| compound | space group | functional | result |
|---|---|---|---|
| CoCu3 | Pmmm | PBE | cell volume V 46.64 Å³; number of formula units Z 1 |
| Mo1 Nb2 Sn1 | No. 131 | r²SCAN | cell volume V (Z = 2) 142.6 Å³ |
| Cs2 N4 Re1 Sm1 | No. 31 | r²SCAN | cell volume V 702.7 Å³; number of formula units Z 4 |
| Cu1 Nb1 Se3 | No. 148 | PBEsol | cell volume V (hexagonal axes, 30 atoms) 591.5 Å³ |
| Rh4GaAl3 | P4/mmm | MACE-MPA-0 (machine-learned potential) | cell volume V 108.8 Å³; number of formula units Z 1; volume per atom 13.60 Å³ |
| C15 TaCo2 | - | r²SCAN | cell volume V 308.2 Å³; number of formula units Z 8 |
| Cd1 Hg1 S2 | No. 123 | PET-OMAD-S (machine-learned potential) | cell volume V (4 atoms) 79.84 Å³; volume per atom 19.96 Å³ |
| CoCuAl | I4mm | PET-OMat-S (machine-learned potential) | cell volume V 71.65 Å³; number of formula units Z 2 |
| Al6 As4 Bi1 Sb1 | No. 21 | PET-OMat-S (machine-learned potential) | cell volume V (Z = 2) 626.2 Å³; volume per atom 26.09 Å³ |
| L10 PtZn | - | PBE | cell volume V 29.25 Å³; number of atoms in the cell 2; volume per atom 14.62 Å³ |
| cadmium(II) telluride | No. 148 | r²SCAN+rVV10 | cell volume V (hexagonal axes) 1414 Å³; number of formula units Z 18 |
| Mo7Si3 | Fmmm | r²SCAN | cell volume V (240 atoms) 3516 Å³ |